First-principles data

[DFT-r2SCAN] KCuCrF6 in I-4m2: net magnetization = 0.00 μ_B/atom
[DFT-r2SCAN] rubidium hexafluorotitanate in P6_3mc: net magnetization = 0.00 μ_B/atom
[DFT-r2SCAN] LiBa3Tb8Pd4O20 in P1 (remark: 4f moments left out; the magnetic order is undecided): net magnetization = 0.03 μ_B/atom
[DFT-PBE] TmPtSb in F-43m (remark: 4f moments left out): net magnetization = 0.00 μ_B/atom
[DFT-PBE] LiMgPdSn in F-43m: net magnetization = 0.00 μ_B/atom
[DFT-r2SCAN] K2LaYO4 in C2/m: net magnetization = 0.00 μ_B/atom
[r2SCAN+rVV10] Pb2HgCl6 in Pmc2_1: net magnetization = 0.00 μ_B/atom
[DFT-r2SCAN] Zn3WN4 in P-43m: net magnetization = 0.00 μ_B/atom
[DFT-HSE06] NaMgSb in Pnma: net magnetization = 0.00 μ_B/atom
[DFT-r2SCAN] GdPdSi in P-6m2: net magnetization = 0.00 μ_B/atom
[DFT-r2SCAN] Na2BaP2 in I4/mmm: net magnetization = 0.00 μ_B/atom
[DFT-PBE] Ta4NbB5 in Cmcm: net magnetization = 0.00 μ_B/atom
[DFT-r2SCAN] selenium dioxide in Cc: net magnetization = 0.00 μ_B/atom
[DFT-PBE] rock-salt HoSe in Fm-3m (remark: 4f moments left out): net magnetization = 0.00 μ_B/atom
[r2SCAN+U] iron(II) oxide in P3_121: net magnetization = 0.00 μ_B/atom
[DFT-r2SCAN] Zr3Os in Cmcm: net magnetization = 0.00 μ_B/atom
[r2SCAN+rVV10] Hf2NF2 in P-3m1: net magnetization = 0.00 μ_B/atom
[DFT-r2SCAN] Ba2CaSeO6 in Fm-3m: net magnetization = 0.00 μ_B/atom
[DFT-PBE] PaUZn2 in F-43m: net magnetization = 1.05 μ_B/atom
[DFT-r2SCAN] KZn(CO3)F in P-6: net magnetization = 0.00 μ_B/atom
[DFT-PBEsol] BaMg2Ag4Ge2 in P4/mmm: net magnetization = 0.00 μ_B/atom
[DFT-r2SCAN] LaRu2Ga2C in P4/mmm: net magnetization = 0.00 μ_B/atom
[DFT-r2SCAN] HfRe2Si in Fm-3m: net magnetization = 0.00 μ_B/atom
[DFT-r2SCAN] barium disilicide in P6/mmm: net magnetization = 0.00 μ_B/atom
[DFT-r2SCAN] Li2CdGe in R-3m: net magnetization = 0.00 μ_B/atom
[r2SCAN+rVV10] LiSbTeO6 in P312: net magnetization = 0.00 μ_B/atom
[r2SCAN+rVV10] Rb4RaAs2 in P2_1/m: net magnetization = 0.00 μ_B/atom
[DFT-PBEsol] layered Li2MnO3, at 12 GPa: net magnetization = 0.00 μ_B/atom
[r2SCAN+rVV10] Rb2Pb2O3 in R32: net magnetization = 0.00 μ_B/atom
[r2SCAN+rVV10] NaBaHI in P4/nmm: net magnetization = 0.00 μ_B/atom
[HSE06+D3] NaScSe2 in R-3m: net magnetization = 0.00 μ_B/atom
[DFT-r2SCAN] Rb2Se2O3 in P-3m1: net magnetization = 0.00 μ_B/atom